At the r2SCAN level, MgCuSi$_{2}$As$_{4}$ (I-4) shows a shear modulus of 22.2 GPa, a Young modulus of 60.3 GPa, a Poisson's ratio (μ) of 0.36, a density of 4.21 g/cc, a K of 71.1 GPa and an A$_{U}$ of 1.1.
According to r2SCAN, YCuSe$_{2}$ (P2/m) has a shear modulus of 29.8 GPa, a Young modulus of 76.7 GPa, a Poisson's ratio (μ) of 0.29, a density of 5.57 g/cc, a K of 59.0 GPa and an A$_{U}$ of 0.82. Experimentally, YCuSe2 (trigonal, P-3) has a density of 5.57 g/cm³ (X-ray).
According to r2SCAN, BaMgAgGe$_{2}$ (I-4m2) has a shear modulus of 39.4 GPa, a Young modulus of 95.6 GPa, a Poisson's ratio (μ) of 0.21, a density of 5.83 g/cc, a K of 55.6 GPa and an A$_{U}$ of 0.24.
At the r2SCAN level, Y$_{6}$Ru$_{5}$Ga (Immm) shows a shear modulus of 51.6 GPa, a Young modulus of 134 GPa, a Poisson's ratio (μ) of 0.30, a density of 7.66 g/cc, a K of 110 GPa and an A$_{U}$ of 0.07.
At the r2SCAN level, ZrCuSn (Pnma) shows a shear modulus of 56.6 GPa, a Young modulus of 147 GPa, a Poisson's ratio (μ) of 0.30, a density of 8.12 g/cc, a K of 121 GPa and an A$_{U}$ of 0.76.
According to r2SCAN, Sc$_{3}$GaN (Cmcm) has a shear modulus of 77.9 GPa, a Young modulus of 188 GPa, a Poisson's ratio (μ) of 0.21, a density of 4.29 g/cc, a K of 107 GPa and an A$_{U}$ of 0.09.
At the r2SCAN level, rocksalt InP shows a shear modulus of 43 GPa and a Young modulus of 109 GPa. As measured, InP (F-43m) has a shear modulus of 33 GPa. As measured, InP (zincblende, F-43m) has a Young's modulus of 93.8 GPa (isotropic polycrystal average).
At the r2SCAN+rVV10 level, LaAc$_{4}$Mg$_{2}$AlSi$_{2}$N$_{10}$ (P2$_{1}$/m) shows a shear modulus of 67 GPa and a Young modulus of 173 GPa.
At the r2SCAN level, Ca$_{3}$In (P6$_{3}$/mmc) shows a shear modulus of 16.6 GPa, a Young modulus of 41.5 GPa, a Poisson's ratio (μ) of 0.25, a density of 2.86 g/cc, a K of 27.6 GPa and an A$_{U}$ of 0.85.
At the r2SCAN level, CaAcAl$_{3}$O$_{7}$ (P2$_{1}$) shows a shear modulus of 55.7 GPa, a Young modulus of 144 GPa, a Poisson's ratio (μ) of 0.29, a density of 4.72 g/cc, a K of 115 GPa and an A$_{U}$ of 0.26.
At the r2SCAN+rVV10 level, ordered SrSn$_{0.5}$Ge$_{0.5}$Se$_{2}$ (P2/m) shows a shear modulus of 30.6 GPa, a Young modulus of 76.8 GPa, a Poisson's ratio (μ) of 0.25, a density of 5.10 g/cc, a K of 52.1 GPa and an A$_{U}$ of 1.5.
At the r2SCAN level, CuBF$_{4}$ (P2$_{1}$/c) shows a shear modulus of 10.0 GPa, a Young modulus of 25.3 GPa, a Poisson's ratio (μ) of 0.26, a density of 3.51 g/cc, a K of 16.3 GPa and an A$_{U}$ of 1.8.
At the r2SCAN level, Nb$_{5}$Si$_{4}$ (P4$_{1}$2$_{1}$2) shows a shear modulus of 98.9 GPa, a Young modulus of 254 GPa, a Poisson's ratio (μ) of 0.28, a density of 6.74 g/cc, a K of 195 GPa and an A$_{U}$ of 0.10.
At the r2SCAN level, ScIrO$_{4}$ (P2/c) shows a shear modulus of 74 GPa and a Young modulus of 198 GPa.
According to r2SCAN, Sc$_{3}$FeC$_{4}$ (Immm) has a shear modulus of 128 GPa and a Young modulus of 308 GPa.
At the r2SCAN+rVV10 level, Bi$_{4}$SnS$_{7}$ (Cm) shows a shear modulus of 23.7 GPa, a Young modulus of 60.4 GPa, a Poisson's ratio (μ) of 0.27, a density of 6.48 g/cc, a K of 41.4 GPa and an A$_{U}$ of 0.84.
At the r2SCAN+rVV10 level, BiCdO$_{2}$Cl (P2$_{1}$/m) shows a shear modulus of 20.8 GPa, a Young modulus of 55.8 GPa, a Poisson's ratio (μ) of 0.34, a density of 6.97 g/cc, a K of 51.9 GPa and an A$_{U}$ of 3.8.
According to r2SCAN, NiTiVS$_{4}$ (Cm) has a shear modulus of 54.4 GPa, a Young modulus of 133 GPa, a Poisson's ratio (μ) of 0.23, a density of 4.15 g/cc, a K of 81.4 GPa and an A$_{U}$ of 0.26.
At the r2SCAN level, ErMn2Si2 (I4/mmm) shows a shear modulus of 90 GPa and a Young modulus of 220 GPa.
According to r2SCAN+U, KFeF$_{4}$ (Cmcm) has a shear modulus of 25.6 GPa, a Young modulus of 65.5 GPa, a Poisson's ratio (μ) of 0.28, a density of 3.10 g/cc, a K of 43.9 GPa and an A$_{U}$ of 2.1.
According to r2SCAN, MgAl$_{10}$O$_{16}$ (Cm) has a shear modulus of 111 GPa and a Young modulus of 282 GPa.
At the r2SCAN level, CdAl$_{4}$O$_{7}$ (C2/c) shows a shear modulus of 49.8 GPa, a Young modulus of 134 GPa, a Poisson's ratio (μ) of 0.34, a density of 3.78 g/cc, a K of 140 GPa and an A$_{U}$ of 0.77.
At the r2SCAN level, GdGa$_{2}$ (P6/mmm) shows a shear modulus of 63.2 GPa, a Young modulus of 150 GPa, a Poisson's ratio (μ) of 0.19, a density of 7.72 g/cc, a K of 77.5 GPa and an A$_{U}$ of 0.17.
According to r2SCAN, Ag3Bi4O12 (Im-3) has a shear modulus of 50.7 GPa, a Young modulus of 135 GPa, a Poisson's ratio (μ) of 0.33, a density of 8.08 g/cc, a K of 130 GPa and an A$_{U}$ of 0.22.
According to r2SCAN, Ag5Au4 (I4/mmm) has a shear modulus of 27.6 GPa, a Young modulus of 77.1 GPa, a Poisson's ratio (μ) of 0.40, a density of 14.1 g/cc, a K of 125 GPa and an A$_{U}$ of 1.1.
According to r2SCAN, Ta$_{2}$CSe (P-3m1) has a shear modulus of 46 GPa and a Young modulus of 113 GPa.
At the r2SCAN level, PdTiO$_{4}$ (I4$_{1}$md) shows a shear modulus of 82.8 GPa, a Young modulus of 222 GPa, a Poisson's ratio (μ) of 0.34, a density of 5.72 g/cc, a K of 226 GPa and an A$_{U}$ of 4.9.
According to r2SCAN, Co$_{4}$Ni$_{3}$ (P6$_{3}$/m) has a shear modulus of 101 GPa and a Young modulus of 263 GPa.
According to r2SCAN, MnPdTiSe$_{4}$ (Cm) has a shear modulus of 24.0 GPa, a Young modulus of 63.6 GPa, a Poisson's ratio (μ) of 0.33, a density of 6.17 g/cc, a K of 60.4 GPa and an A$_{U}$ of 0.39.
According to r2SCAN, Hf11TiO12N8 (Pmm2) has a shear modulus of 80 GPa and a Young modulus of 211 GPa.
According to r2SCAN, CsPO$_{2}$N$_{2}$H$_{4}$ (P4$_{3}$2$_{1}$2) has a shear modulus of 12.2 GPa, a Young modulus of 31.1 GPa, a Poisson's ratio (μ) of 0.27, a density of 3.12 g/cc, a K of 22.5 GPa and an A$_{U}$ of 0.42.
At the r2SCAN level, Ni$_{3}$Ge$_{2}$Si (P2$_{1}$/c) shows a shear modulus of 74 GPa and a Young modulus of 192 GPa.